Simulation summary

PBEsol predicts that Si: silicon with 2 C and 1 H added, and 2 Si removed, in charge state +1, structure 76421f has an energy from the start of -1.95 eV. PBEsol predicts that HfO2: monoclinic HfO2 with 1 C and 1 F added, and 3 O removed, in charge state −1, structure a7b110 has an energy from the start of -0.70 eV.